DFT results

DFT-PBEsol predicts that inverse spinel Fe3O4 (pressure: 20 GPa) has a DOS within ~0.4 eV of EF of 0.810 states/eV per atom and a spin polarisation near the Fermi level of -87.76 %.